VMoRh in P4/nmm by r²SCAN -> absorption of a small sphere in water (400 to 700 nm) 8.0 μm²/μm³, absorption of a small sphere in water (700 to 1350 nm) 2.7 μm²/μm³